Simulation summary

Mg2SSe (P3m1) was studied in MACE-MPA-0 (machine-learned potential), where its cell volume equals 100.6 Å³, its number of formula units Z equals 1 and its volume per atom equals 25.16 Å³.
Within PBEsol, TiSi (Cmcm) is found to have a cell volume V (Z = 4) of 116.1 Å³ and a volume per atom of 14.51 Å³.
Within revPBE, monoclinic ThC₂ is found to have a volume of the conventional unit cell (Z = 4) of 190.0 Å³.
Within rev-vdW-DF2, HfTeSCl2 (Cm) is found to have a unit cell volume (Z = 4) of 504.6 Å³ and a volume per atom of 25.23 Å³.
Ga₆Al (P4/mmm) was studied in r2SCAN, where its unit cell volume equals 126.7 Å³ and its number of atoms in the cell equals 7.
Mn₃Fe₇Ge₆ (P6̄2m) was studied in r2SCAN, where its unit cell volume (16 atoms) equals 212.3 Å³.
Within PBE, AuAl (P21/m) is found to have a conventional cell volume (Z = 4) of 140.4 Å³.
Ag₂Cd₂Be₂AlBS₈ (P4̄) was studied in r²SCAN+rVV10, where its unit cell volume (16 atoms) equals 297.4 Å³ and its volume per atom equals 18.59 Å³.
Within PET-MAD-S 1.6+D3(BJ) (machine-learned potential), In2SeS (P3m1) is found to have a volume of the conventional unit cell of 221.4 Å³ and a number of formula units Z of 2.
TiCl2I2 (Cmmm) was studied in rev-vdW-DF2, where its unit-cell volume (10 atoms) equals 294.7 Å³.
CeMnNi4 (F-43m) was studied in r2SCAN, where its unit-cell volume equals 330.5 Å³ and its number of atoms in the cell equals 24.
Within PBEsol, alpha-CsPbI₃ is found to have a cell volume V of 244.9 Å³ and a number of atoms in the cell of 5.
Within PBEsol, Nb₅W₃ (P4/mmm) is found to have a cell volume (Z = 1) of 133.7 Å³.
Within HSE03, Y₂PtAl (Amm2) is found to have a unit-cell volume (8 atoms) of 188.1 Å³.
Within PBE, BaMo₆S₈ (R3̄) is found to have a volume of the conventional unit cell (hexagonal axes, Z = 3) of 901.4 Å³.
Within HSE06+D3, AsSeI (P21/c) is found to have a conventional cell volume of 332.2 Å³ and a number of atoms in the cell of 12.
10H-ZnS (P63mc) was studied in MACE-MPA-0 (machine-learned potential), where its unit cell volume equals 404.4 Å³ and its number of formula units Z equals 10.
Within r²SCAN+rVV10, KCuSe (P6₃/mmc) is found to have a conventional cell volume (6 atoms) of 141.3 Å³ and a volume per atom of 23.55 Å³.
K₂GeF₆ (P6₃mc) was studied in r²SCAN+rVV10, where its cell volume V (Z = 2) equals 251.3 Å³ and its volume per atom equals 13.96 Å³.
Within r²SCAN+rVV10, BiRhO (P4/nmm) is found to have a conventional cell volume of 98.52 Å³ and a number of formula units Z of 2.
Within rVV10, Sn₂VMo₂S₁₀ (P3̄m1) is found to have a cell volume V (Z = 1) of 306.1 Å³.
Within PET-OMat-S (machine-learned potential), CrNbMo₂C₂ (P3m1) is found to have a unit-cell volume of 74.06 Å³, a number of formula units Z of 1 and a volume per atom of 12.34 Å³.
Within r²SCAN+rVV10, CsAgHg₂Si₂Te₆ (P1̄) is found to have a unit cell volume of 854.9 Å³ and a number of atoms in the cell of 24.
Ti₅Ru₃ (P4/mmm) was studied in PET-OMAD-S (machine-learned potential), where its unit cell volume equals 116.7 Å³ and its number of atoms in the cell equals 8.
HgZn₂In₄Se₉ (P3m1) was studied in r²SCAN+rVV10, where its cell volume (16 atoms) equals 418.4 Å³.
FePt₂Zn (P4/mmm) was studied in r2SCAN, where its cell volume equals 56.16 Å³ and its number of atoms in the cell equals 4.
Within r2SCAN, Ga3BO6 (Pnma) is found to have a conventional cell volume of 367.2 Å³ and a number of formula units Z of 4.
HgTe (I4̄m2) was studied in r2SCAN, where its cell volume equals 142.3 Å³, its number of formula units Z equals 2 and its volume per atom equals 35.59 Å³.
Within r2SCAN, NiPt2 (P21/c) is found to have a volume of the unit cell (Z = 4) of 168.5 Å³ and a volume per atom of 14.04 Å³.
SiO2 (C2/m) was studied in r2SCAN, where its volume of the conventional unit cell equals 1358 Å³ and its number of formula units Z equals 24.
Within PBE+U, Li₂Co₃SbO₈ (R3̄m) is found to have a volume of the conventional unit cell (hexagonal axes) of 420.4 Å³, a number of formula units Z of 3 and a volume per atom of 10.01 Å³.
HfTiO₄ (P2/c) was studied in PBE+U, where its volume of the conventional unit cell equals 158.2 Å³ and its number of atoms in the cell equals 12.